DFT results

r²SCAN gives Ni₆SiO₈ (space group #225) a unit-cell volume (60 atoms) of 561.6 Å³ and a volume per atom of 9.360 Å³.